- tetragonal MnPt4Ni5 (space group P4/m): r²SCAN (remark: another spin order may be lower) total magnetic moment per formula unit 9.20 μB
- rhombohedral Zr3Ag2B4 (space group R-3m): r²SCAN net moment 0.00 μB/formula unit
- rhombohedral PuNi3 (space group R-3m): r²SCAN (remark: another spin order may be lower) magnetic moment 4.56 μB/formula unit
- K2NiF4-type K2CoF4 (space group I4/mmm): AM05 (remark: other calculations of this phase find no net moment) net moment 3.00 μB/formula unit
- trigonal PdMnSbBi (space group P3m1): GGA-PBEsol magnetic moment 0.00 μB per formula unit
- rhombohedral Sr4Ga6O12(O2) (space group R3): HSE magnetic moment per formula unit 0.00 μB
- monoclinic SrCa2C3S (space group P2_1): BEEF-vdW magnetic moment 0.00 μB per formula unit
- orthorhombic La3AlTe6 (space group Cmc2_1): r2SCAN+rVV10 total magnetic moment 0.00 μB/formula unit
- monoclinic Ti7P4 (space group C2/m): r²SCAN net magnetic moment 0.39 μB per formula unit
- Eu2GaI (space group P21/m): r2SCAN+rVV10 magnetic moment 0.00 μB per formula unit
- monoclinic Ba6Ni2S7O (space group C2): GGA-PBEsol (remark: another spin order may be lower) total spin moment per formula unit 4.0 μB
- orthorhombic PdNi3 (space group Pmmm): WC (remark: another spin order may be lower) net moment 2.29 μB/formula unit